When trigonal RbZnCrF6 (space group No. 149) is calculated with PET-OMat-S (machine-learned potential), the conventional cell volume (Z = 1) is 155.4 Å³.

When NiAs-type NiTe (space group P63/mmc) is calculated with r2SCAN, the conventional cell volume (4 atoms) is 73.00 Å³.

We ran r2SCAN on cubic SrZr63 (space group No. 229) and found that its conventional cell volume is 3000 Å³ and its number of formula units Z is 2.

We ran MACE-MPA-0 (machine-learned potential) on orthorhombic LaPtAlGe (space group No. 63) and found that its conventional cell volume is 341.7 Å³ and its number of atoms in the cell is 16.